Q: What does r2SCAN meta-GGA give for YbRh<sub>2</sub>SiP in I4mm, No. 107?
A: The interband ε2 (0.5 eV) is 67, the interband ε2 (0.75 eV) is 45, the interband ε2 (1 eV) is 34, the interband ε2 (1.25 eV) is 27, the interband ε2 (1.5 eV) is 18 and the interband ε2 (2 eV) is 16.

Q: What does HSE06 hybrid DFT give for a chemically disordered alloy of YNb<sub>0.1</sub>Ta<sub>0.9</sub>O<sub>4</sub> in C2/c, No. 15?
A: The theoretical band gap is 5.47 eV.